First-principles data

HSE gives Ag3BiI6 in P312 a cell volume (10 atoms) of 406.8 Å³.

GGA-PBEsol predicts that LaLuP2 in Imma has a conventional cell volume (32 atoms) of 753.2 Å³ and a volume per atom of 23.54 Å³.

r²SCAN gives Ca2PbSnO6 in P2_1/c a volume of the conventional unit cell of 260.3 Å³ and a number of formula units Z of 2.

BEEF-vdW gives La4AgAl in P4/mmm a cell volume (6 atoms) of 186.5 Å³.